{"compound": "ZnAuYCa", "space_group": "P4mm, tetragonal", "method": "r2SCAN", "reflectance (450 nm) [%]": 40, "reflectance (550 nm) [%]": 47, "reflectance (633 nm) [%]": 59, "reflectance (650 nm) [%]": 62}
{"compound": "La2Zn4Al3Si", "space_group": "P-4m2", "method": "r2SCAN", "reflectance (450 nm) [%]": 59, "reflectance (550 nm) [%]": 60, "reflectance (633 nm) [%]": 60, "reflectance (650 nm) [%]": 59}
{"compound": "Y2TaRu3", "space_group": "Cmmm", "method": "r2SCAN", "reflectance (450 nm) [%]": 46, "reflectance (550 nm) [%]": 48, "reflectance (633 nm) [%]": 52, "reflectance (650 nm) [%]": 53}
{"compound": "Ni2CuZn6", "space_group": "P-3m1", "method": "r2SCAN", "reflectance (450 nm) [%]": 56, "reflectance (550 nm) [%]": 40, "reflectance (633 nm) [%]": 47, "reflectance (650 nm) [%]": 52}
{"compound": "Au5La4Sr", "space_group": "P4/mmm, tetragonal", "method": "r2SCAN", "reflectance (450 nm) [%]": 41, "reflectance (550 nm) [%]": 66, "reflectance (633 nm) [%]": 60, "reflectance (650 nm) [%]": 58}
{"compound": "SnAuLa", "space_group": "P63/mmc, hexagonal", "method": "r2SCAN", "reflectance (450 nm) [%]": 43, "reflectance (550 nm) [%]": 45, "reflectance (633 nm) [%]": 45, "reflectance (650 nm) [%]": 46}
{"compound": "Au2Mg5", "space_group": "C2/c, monoclinic", "method": "r2SCAN", "reflectance (450 nm) [%]": 78, "reflectance (550 nm) [%]": 77, "reflectance (633 nm) [%]": 81, "reflectance (650 nm) [%]": 81}
{"compound": "ZnScY", "space_group": "P63/mmc, hexagonal", "method": "r2SCAN", "reflectance (450 nm) [%]": 39, "reflectance (550 nm) [%]": 37, "reflectance (633 nm) [%]": 46, "reflectance (650 nm) [%]": 50}
{"compound": "AlZn5", "space_group": "P4/mmm, tetragonal", "method": "r2SCAN", "reflectance (450 nm) [%]": 79, "reflectance (550 nm) [%]": 81, "reflectance (633 nm) [%]": 92, "reflectance (650 nm) [%]": 93}
{"compound": "Pt2Rh9Ru", "space_group": "P4/mmm, tetragonal", "method": "r2SCAN", "reflectance (450 nm) [%]": 77, "reflectance (550 nm) [%]": 81, "reflectance (633 nm) [%]": 81, "reflectance (650 nm) [%]": 82}
{"compound": "Co3Fe3Si2", "space_group": "Pmmm, orthorhombic", "method": "r2SCAN", "reflectance (450 nm) [%]": 51, "reflectance (550 nm) [%]": 54, "reflectance (633 nm) [%]": 55, "reflectance (650 nm) [%]": 55}
{"compound": "Zr2SiAsTe2", "space_group": "P-4m2, tetragonal", "method": "r²SCAN+rVV10", "reflectance (450 nm) [%]": 45, "reflectance (550 nm) [%]": 42, "reflectance (633 nm) [%]": 42, "reflectance (650 nm) [%]": 42}